## NaLiZrF6 [P312, no. 149]
DFT-r2SCAN results
remark: without LO-TO splitting
highest optical phonon frequency at Γ: 577 cm^-1